## Li3Ge4Cl11 (P-1, no. 2)
r²SCAN+D4 results
magnetic moment per atom: 0.00 Bohr magnetons per atom

## SrSbP (P4/nmm, no. 129), (001) in-plane biaxial strain of +2.4%
PET-MAD-S 1.6 (machine-learned potential) results
volume per atom: 30.2 A^3/atom

## NaBC (R3m)
r²SCAN+rVV10 results
magnetic moment per atom: 0.00 Bohr magnetons per atom

## BaCa2Bi2 (P-3m1, no. 164)
r²SCANh results
theoretical smallest direct gap: 2.07 eV
D_calc: 5.17 g cm⁻³

## Pb2ZrTiO6 (P4mm)
a calculation of effective masses (r²SCAN on HSE06's structure, without spin-orbit coupling) results
average hole effective mass (r2SCAN): 0.62 m0
electron density-of-states effective mass: 3.37 m0
electron effective mass in the lightest direction: 0.77 m0
energy of the next band above the CBM at the same k-point, relative to the CBM: 0.09 eV
density of states effective mass of holes mdh: 1.04 m0
hole effective mass in the lightest direction: 0.50 m0

## BiSbTe3 (R3m, no. 160), 2D sheet, 1-layer-thick film
PBE+D3 results
theoretical band-gap energy: 0.75 eV

## K2MnO3 (C2/c, no. 15)
r²SCAN+U results
energy above the convex hull of competing phases: 43 meV/atom

## ordered ZnS0.5Se0.5 (P3m1, no. 156), (0001) in-plane biaxial strain of +1.5%
DFT-LDA results
hole effective mass mh* harmonically averaged over directions: 0.312 m0
elastic strain energy: 3.953 meV/atom
average of the two in-plane principal stresses (tension taken as positive): 2.220 GPa

## LaPtSb (F-43m)
hybrid DFT (HSE06) results
theoretical band-gap energy: 0.87 eV

## Ca2Cu15Ag2 (R-3m, no. 166)
DFT (r2SCAN) results
D_calc: 7.75 g cm⁻³
energy above the convex hull of competing phases: 33 meV/atom
cohesive energy (E_coh): 3.64 eV atom⁻¹
density of states at the Fermi level: 0.30 per eV per atom

## Ca2BiH (I-42d, no. 122), without spin polarization
DFT (PBE) results
D_calc: 4.73 g cm⁻³
cohesive energy (E_coh): 2.75 eV atom⁻¹

## (11-20) Al2Ni surface (P-3m1, no. 164), film thickness 8.3 Å
DFT (PBEsol) results
workfunction: 4.38 eV